Simulation summary

FrBi5S8 (C2/m) | r²SCAN+rVV10 | EFG tensor eigenvalue V_zz for Fr 18.7 ×10²¹ V/m² | η of the EFG at Fr 0.65
K2Np2PuSe6 (C2/m) | r²SCAN+rVV10 | EFG tensor eigenvalue V_zz for K -1.17 ×10²¹ V/m² | η of the EFG at K 0.01 | magnitude of e²qQ/h at the K site 1.71 MHz | frequency of the uppermost K NQR line 0.855 MHz